Simulation summary

With r2SCAN+rVV10, we obtain for monoclinic K3Na2GaBr6 in C2/m a unit cell volume of 743.0 Å³ and a number of atoms in the cell of 24. With SevenNet-l3i5 (machine-learned potential), we obtain for monoclinic ordered Hf2.5Zr0.5C2N in C2/m a unit cell volume of 298.2 Å³, a number of atoms in the cell of 24 and a volume per atom of 12.43 Å³. With BLYP, we obtain for tetragonal BaRu2C2 in I4/mmm a unit cell volume of 175.1 Å³ and a number of formula units Z of 2. With r2SCAN+rVV10, we obtain for triclinic C12H16N6O20Zn in P-1 a unit cell volume of 512.1 Å³ and a number of formula units Z of 1. Calculations on orthorhombic C3S2 (tricarbon disulfide) in Cmce with rVV10 yield a unit cell volume (20 atoms) of 406.7 Å³ and a volume per atom of 20.33 Å³. Calculations on Ta5Mo in P-3m1 with r2SCAN yield a unit cell volume of 105.5 Å³ and a number of atoms in the cell of 6. Calculations on cubic NpIn3 in Pm-3m with optPBE-vdW yield a unit cell volume of 101.3 Å³ and a number of formula units Z of 1. With r2SCAN, we obtain for orthorhombic HoErAg2Se4 in Cmm2 a unit cell volume (16 atoms) of 384.8 Å³. With PET-MAD-S 1.6 (machine-learned potential), we obtain for trigonal Be2SrAs2 in P-3m1 a unit cell volume (5 atoms) of 95.64 Å³. Calculations on rhombohedral Al2Ni3In in R-3m with r2SCAN+rVV10 yield a unit cell volume (hexagonal axes, Z = 3) of 248.1 Å³. With r2SCAN, we obtain for hexagonal Zr4C2BiS in P-6m2 a unit cell volume of 137.0 Å³ and a number of atoms in the cell of 8. With rVV10, we obtain for rhombohedral Cu2Ga2S3Se in R3m a unit cell volume (hexagonal axes) of 503.2 Å³ and a number of formula units Z of 3. With r2SCAN+SOC, we obtain for BaZnSb2 in P4/nmm a unit cell volume of 243.3 Å³ and a number of formula units Z of 2. Calculations on tetragonal Co5CuGa4 in P4/mmm with MACE-MPA-0 (machine-learned potential) yield a unit cell volume (Z = 1) of 118.8 Å³. With r2SCAN+U, we obtain for orthorhombic LiV2O5 in Pmn21 a unit cell volume (Z = 2) of 188.8 Å³ and a volume per atom of 11.80 Å³. Calculations on tetragonal SrMgLaIn in P4mm with SCAN+rVV10 yield a unit cell volume (4 atoms) of 130.1 Å³. Calculations on SrZnB2O5 in C2 with r2SCAN yield a unit cell volume (Z = 2) of 212.8 Å³. Calculations on Al3SbI6 in P21 with r2SCAN+rVV10 yield a unit cell volume of 774.0 Å³ and a number of atoms in the cell of 20. With BEEF-vdW, we obtain for tetragonal Ta4Ru5Al in P4/mmm a unit cell volume (Z = 1) of 156.1 Å³. Calculations on YNi4P2 in P42/mnm with SevenNet-l3i5 (machine-learned potential) yield a unit cell volume (14 atoms) of 181.3 Å³. Calculations on monoclinic Pb6S5Se in C2/m with PET-OMat-S (machine-learned potential) yield a unit cell volume of 661.5 Å³ and a number of atoms in the cell of 24. With PBE+D3(BJ), we obtain for monoclinic MoReS4 in Cm a unit cell volume of 204.6 Å³ and a number of formula units Z of 2. Calculations on orthorhombic Cr2MoO9 in Cmmm with PW91 yield a unit cell volume of 327.5 Å³ and a number of formula units Z of 2. With PBEsol, we obtain for cubic Sc4Os3Pb in Im-3m a unit cell volume of 278.4 Å³ and a number of atoms in the cell of 16. With rev-vdW-DF2, we obtain for orthorhombic C3N in Cmmm a unit cell volume of 200.6 Å³, a number of atoms in the cell of 16 and a volume per atom of 12.54 Å³. Calculations on monoclinic lithium metastannate in C2/c with HSE06 yield a unit cell volume of 476.2 Å³ and a number of formula units Z of 8. With r2SCAN+rVV10, we obtain for KLaP2Se6 in P21/c a unit cell volume of 1081 Å³ and a number of atoms in the cell of 40. Calculations on V2MoCu in P4/mmm with r2SCAN+SOC yield a unit cell volume of 53.61 Å³, a number of formula units Z of 1 and a volume per atom of 13.40 Å³. With AM05, we obtain for orthorhombic TaZrMo2P4 in Amm2 a unit cell volume of 244.1 Å³, a number of formula units Z of 2 and a volume per atom of 15.26 Å³. Calculations on orthorhombic MnB2O4 in Ama2 with r2SCAN+U yield a unit cell volume (Z = 4) of 236.3 Å³. With PBE, we obtain for CoCu3 in R-3m a unit cell volume (hexagonal axes) of 139.4 Å³ and a number of atoms in the cell of 12. Calculations on orthorhombic RuAsP in Pmn21 with PBE yield a unit cell volume (Z = 2) of 95.61 Å³ and a volume per atom of 15.94 Å³.